Computed values

1. Ge2NiPt in Pmc21, orthorhombic: PET-OMat-S (machine-learned potential) cell volume 121.9 Å³, number of formula units Z 2
2. C2SV4Zn in P-6m2, hexagonal: r²SCAN cell volume 92.22 Å³, number of formula units Z 1, volume per atom 11.53 Å³
3. Bi2Sb2SeTe5 in C2/m: rVV10 unit cell volume 684.8 Å³, number of formula units Z 2, volume per atom 34.24 Å³
4. INaO6Sr2 in Fm-3m, cubic: LDA cell volume V (40 atoms) 521.5 Å³
5. Y2O2(O2) in C2/m: HSE06 cell volume V (12 atoms) 153.7 Å³
6. AlCuNiZn in F-43m, cubic: PET-OMat-S (machine-learned potential) cell volume V (16 atoms) 199.9 Å³, volume per atom 12.49 Å³
7. AlHfNb5Sn in Pmm2, orthorhombic: r²SCAN unit-cell volume (8 atoms) 148.0 Å³
8. CaH3K in Pnma, orthorhombic: r2SCAN+rVV10 volume of the unit cell 346.0 Å³, number of atoms in the cell 20
9. H7IrPtZr in C2/m, monoclinic: r²SCAN cell volume (Z = 4) 400.0 Å³
10. AuIn4IrSr2 in Amm2, orthorhombic: GGA-PBEsol volume of the unit cell (16 atoms) 386.7 Å³
11. PuSbTe in P4/nmm, tetragonal: GGA-PBEsol unit-cell volume 160.0 Å³, number of atoms in the cell 6
12. TaTi5 in P-62m, hexagonal: PBEsol+SOC cell volume 101.6 Å³, number of atoms in the cell 6
13. CaF4Mg in P4/mmm, tetragonal: PW91 unit-cell volume (Z = 1) 72.21 Å³
14. BeI4Mg in P-42c, tetragonal: r2SCAN+rVV10 unit cell volume 437.9 Å³, number of atoms in the cell 12
15. Ba3ClGaSe4 in Pnma, orthorhombic: r2SCAN+rVV10 cell volume (36 atoms) 1094 Å³
16. AgCdLiS4Si in I-4, tetragonal: r²SCAN volume of the unit cell (Z = 2) 341.0 Å³
17. AgSb in P4/mmm, tetragonal: PET-OMat-S (machine-learned potential) cell volume V 46.11 Å³, number of atoms in the cell 2
18. perovskite CuF3K in I4/mcm, tetragonal: r2SCAN0 unit cell volume (20 atoms) 262.8 Å³, volume per atom 13.14 Å³
19. CaINSr in R-3m, rhombohedral: LDA conventional cell volume (hexagonal axes) 557.0 Å³, number of atoms in the cell 24, volume per atom 23.21 Å³
20. Cs2AuCl in Cmcm: r²SCAN volume of the unit cell (16 atoms) 674.2 Å³
21. Ag2Al5CoCu2 in Cm, monoclinic: r2SCAN+rVV10 volume of the unit cell 294.2 Å³, number of formula units Z 2, volume per atom 14.71 Å³
22. Ga3O6Sc in R-3, rhombohedral: r²SCAN cell volume (hexagonal axes) 608.4 Å³, number of atoms in the cell 60
23. Ge2SiSn in Pm, monoclinic: LDA volume of the unit cell 189.6 Å³, number of formula units Z 2
24. Al6Co2CuNiPt2 in Pmm2, orthorhombic: MACE-MPA-0 (machine-learned potential) unit cell volume 155.4 Å³, number of formula units Z 1, volume per atom 12.95 Å³